Calculated properties

formula	space group	method	result
NiAs-type SnCu	-	PET-OMAD-S (machine-learned potential)	unit-cell volume 72.98 Å³; number of atoms in the cell 4
HoRh2B2C	I4/mmm	r2SCAN meta-GGA	unit-cell volume 145.8 Å³; number of formula units Z 2